Q: What does r2SCAN+rVV10 give for Cs4RbNaBi2 (space group P-6m2)?
A: The energy above the convex hull is 27 meV/atom, the E_coh is 1.78 eV atom⁻¹, the density ρ is 4.35 g/cm^3 and the formation energy E_f calculated with spin–orbit coupling (SOC) is -0.502 eV atom⁻¹.